| Compound | Space group | Method | Energy of formation [eV/atom] |
|---|---|---|---|
| Sb2AsTeSe | C2/m | r2SCAN+D3(BJ) | -0.11 |
| BaCu2F6 | P21/m | DFT-r2SCAN | -2.61 |
| Zr$_2$Ti$_3$In$_3$ | Immm | DFT-r2SCAN | -0.26 |
| Y$_2$Sc$_4$In$_2$PN | I4/mmm | SevenNet-l3i5 (machine-learned potential) | -0.95 |